First-principles data

r2SCAN+rVV10 gives a rhombohedral Bi(0001)/rhombohedral LaCuO2(01-12) junction a shortest interfacial contact distance of 3.00 angstrom and an interfacial dipole shift of 0.522 eV.
r2SCAN meta-GGA predicts that chalcopyrite MgSiAs2 (I-42d) has a net magnetization of 0.00 μ_B/atom.